DFT results

Ag4 Eu1 Sb2 (R-3m); LDA+U+SOC; total spin moment per formula unit 6.97 μB